Simulation summary

With r²SCAN+D3, we obtain for HfTeO$_{5}$ (space group P-1) a cell volume (Z = 2) of 166.2 Å³. Calculations on Mg2Mn3O8 (space group P63mc) with DFT-HSE06 yield a unit-cell volume of 262.8 Å³ and a number of atoms in the cell of 26. With r²SCAN0, we obtain for chalcopyrite MnGeP$_{2}$ a unit cell volume of 337.3 Å³ and a number of formula units Z of 4. With DFT-PBE, we obtain for Bi$_{4}$Ni$_{5}$Sc$_{4}$ (space group P-43m) a cell volume V of 250.9 Å³ and a number of atoms in the cell of 13. Calculations on CsCl-type AlCo with optB86b-vdW yield a unit cell volume (2 atoms) of 22.79 Å³. With MACE-MPA-0 (machine-learned potential), we obtain for Ga$_{2}$Lu$_{6}$N (space group Fm-3m) a cell volume of 792.4 Å³ and a number of atoms in the cell of 36. Calculations on PbBaKF$_{5}$ (space group P3m1) with r²SCAN+U yield a volume of the conventional unit cell of 162.7 Å³ and a number of atoms in the cell of 8. With DFT-r2SCAN, we obtain for AlMgSr$_{2}$ (space group P4/mmm) a cell volume V (Z = 1) of 134.7 Å³. Calculations on MoSiGe (space group P3$_{2}$12) with DFT-r2SCAN yield a unit-cell volume (9 atoms) of 127.5 Å³ and a volume per atom of 14.17 Å³. With DFT-r2SCAN, we obtain for TbHfN2 (space group R-3m) a unit cell volume (hexagonal axes) of 155.8 Å³ and a number of atoms in the cell of 12. Calculations on Mo$_{2}$W$_{2}$SeS$_{7}$ (space group P1) with r²SCAN+D3(BJ) yield a cell volume of 219.2 Å³, a number of formula units Z of 1 and a volume per atom of 18.27 Å³. Calculations on Ca2LaAuSe4 (space group Cmmm) with DFT-r2SCAN yield a conventional cell volume (16 atoms) of 425.1 Å³ and a volume per atom of 26.57 Å³. With DFT-PBEsol, we obtain for TiYSrB$_{2}$O$_{7}$ (space group R3) a cell volume (hexagonal axes) of 602.9 Å³, a number of formula units Z of 3 and a volume per atom of 16.75 Å³. With GFN1-xTB (tight binding), we obtain for fcc Cu a unit-cell volume (4 atoms) of 55.88 Å³. With DFT (LDA), we obtain for FeMg$_{3}$Te$_{4}$ (space group P-4m2) a cell volume V (8 atoms) of 241.8 Å³. With DFT-r2SCAN, we obtain for skutterudite NiSb$_{3}$ a volume of the conventional unit cell (32 atoms) of 775.2 Å³ and a volume per atom of 24.23 Å³.